First-principles data

Compound, Space group, Theory, Calculated bandgap [eV]
triclinic C7H8N2O3S, P-1, hybrid DFT (HSE06), 4.52
orthorhombic CCl2F2 (dichlorodifluoromethane), Fdd2, r2SCAN+rVV10, 5.98